Task: estimate the PET-OMat-S+D3(BJ) (machine-learned potential) result for C3H12AlN in R3m (remark: doubtful: it relaxed to a cell whose proportions differ from the given one's by over 8%).
Answer: cell volume (hexagonal axes, 51 atoms) 481.3 Å³

Task: estimate the DFT (r2SCAN) result for NaHS in R3m.
Answer: cell volume (hexagonal axes) 151.5 Å³ and number of atoms in the cell 9

Task: estimate the DFT (r2SCAN) result for Mn4BBi2 in I4/m.
Answer: cell volume 497.6 Å³ and number of formula units Z 4

Task: estimate the BEEF-vdW result for MgNbFeNi in F-43m.
Answer: cell volume 225.0 Å³, number of formula units Z 4 and volume per atom 14.06 Å³

Task: estimate the PET-OMat-S (machine-learned potential) result for ScAgS2 in P-42_1m.
Answer: cell volume (Z = 2) 155.5 Å³

Task: estimate the hybrid DFT (HSE06) result for MnWB in P4/mbm (remark: doubtful).
Answer: cell volume 146.5 Å³ and number of atoms in the cell 12

Q: What does DFT (r2SCAN) give for Ti6B2C3O2 in R-3m?
A: The cell volume (hexagonal axes) is 377.5 Å³ and the number of formula units Z is 3.

Q: What does DFT (r2SCAN) give for ZnSiF6 in R-3?
A: The cell volume (hexagonal axes) is 266.9 Å³ and the number of formula units Z is 3.

Q: What does DFT (PBEsol) give for ordered Zn0.4Cd0.6Se0.6Te0.4 in R3m?
A: The cell volume (hexagonal axes) is 842.1 Å³ and the number of atoms in the cell is 30.

Q: What does r2SCAN+rVV10 give for AsAt3 in R-3?
A: The cell volume (hexagonal axes, Z = 6) is 951.7 Å³ and the volume per atom is 39.65 Å³.

Q: What does AM05 give for Cu3Au-type Ag3Au?
A: The cell volume (4 atoms) is 67.78 Å³ and the volume per atom is 16.94 Å³.

Task: estimate the r2SCAN+rVV10 result for YScTe3 in R-3.
Answer: cell volume (hexagonal axes) 981.3 Å³ and number of formula units Z 6